Ti2Pt2InSb (I-42d)
functional: PBEsol
remark: doubtful
relative permittivity ε_r (electronic contribution, averaged over directions): 21.01
long-wavelength index of refraction (isotropic average): 4.584

AgLi₄Cl₅ (R3m, no. 160), constrained to the Li₄AgBr₅ lattice
functional: r2SCAN+D3(BJ)
relative permittivity ε_r (electronic contribution, averaged over directions): 2.404
long-wavelength index of refraction (isotropic average): 1.550
extraordinary minus ordinary refractive index: -0.009